Calculated properties

[r²SCAN and HSE06] double perovskite Sr2InOsO6: optical permittivity ε_opt = 4.59, ε_ion = 12.7, optical index n = 2.14, optical anisotropy Δn = 0.010, sub-bandgap reflectance = 0.132, electronic polarizability volume = 17.1 Å³ per formula unit
[hybrid DFT (HSE06)] thortveitite-type In2Si2O7: optical permittivity ε_opt = 3.11, optical index n = 1.76, optical anisotropy Δn = 0.076, sub-bandgap reflectance = 0.076, electronic polarizability volume = 13.0 Å³ per formula unit
[hybrid DFT (HSE06)] tetragonal AgAlSiTe4 [No. 82]: optical permittivity ε_opt = 8.16, optical index n = 2.86, optical anisotropy Δn = 0.015, sub-bandgap reflectance = 0.232, electronic polarizability volume = 35.7 Å³ per formula unit
[hybrid DFT (HSE06)] antifluorite Mg2C: optical permittivity ε_opt = 7.57, optical index n = 2.75, optical anisotropy Δn = 0.000, sub-bandgap reflectance = 0.218, electronic polarizability volume = 6.53 Å³ per formula unit
[DFT (r2SCAN)] orthorhombic PdO2 [No. 58]: optical permittivity ε_opt = 21.0, ε_ion = 1.90, optical index n = 4.59, optical anisotropy Δn = 0.112, sub-bandgap reflectance = 0.412, electronic polarizability volume = 6.51 Å³ per formula unit
[hybrid DFT (HSE06)] AgNbO(SeO3)2 [Cmcm]: optical permittivity ε_opt = 4.30, optical index n = 2.07, optical anisotropy Δn = 0.293, sub-bandgap reflectance = 0.122, electronic polarizability volume = 18.9 Å³ per formula unit
[DFT (r2SCAN)] Ba3MoN4 [Pbca]: optical permittivity ε_opt = 5.32, ε_ion = 10.6, optical index n = 2.31, optical anisotropy Δn = 0.079, sub-bandgap reflectance = 0.156, electronic polarizability volume = 24.3 Å³ per formula unit
[hybrid DFT (HSE06)] orthorhombic PbBiO2Cl [No. 63]: optical permittivity ε_opt = 5.00, optical index n = 2.24, optical anisotropy Δn = 0.111, sub-bandgap reflectance = 0.146, electronic polarizability volume = 13.5 Å³ per formula unit